## Nb8Re2O7 (space group P4/mmm)
r²SCAN results
unit cell volume: 218.4 Å³
number of atoms in the cell: 17

## MoAg (space group P21/m)
PET-OMat-S (machine-learned potential) results
unit cell volume (Z = 2): 66.98 Å³

## GdCu11(PO4)4 (space group Pm)
r²SCAN results
volume of the unit cell: 404.5 Å³
number of formula units Z: 1

## Zn2PBr (space group P3m1)
SevenNet-l3i5+D3(BJ) (machine-learned potential) results
unit cell volume: 93.76 Å³
number of formula units Z: 1